Calculated properties

Calculations on monoclinic WFeLaO6 [Pc] with r²SCAN+U yield a distance to the next valence band of its spin of 0.00 eV.